Calculated properties

According to DFT (r2SCAN), Mg3Ni2PtIn3 [P-62m] has an elastic constant (C11) of 156 GPa, an elastic constant (C12) of 66.0 GPa, an elastic constant (C13) of 71.0 GPa, an elastic constant (C33) of 92.6 GPa and an elastic constant (C44) of 45.8 GPa.
According to hybrid DFT (HSE06), Li(i)–Al(Hf) in baddeleyite-type HfO2 (remark: some electrons of Al_Hf–Li_i(-1) may be the host's own; shallow levels aren't counted) has a lowest stable charge of -1 e.